[DFT (r2SCAN)] perovskite CaRhO3 (space group Pnma): log moment slope with log volume = 0.06, hydrostatic bulk modulus = 183 GPa